Computed values

## Co2RbSb2 (space group I4/mmm)
r²SCAN results
volume of the conventional unit cell: 257.6 Å³
number of formula units Z: 2

## WGaN2 (space group P63/mmc)
SevenNet-l3i5 (machine-learned potential) results
volume of the conventional unit cell (Z = 2): 85.26 Å³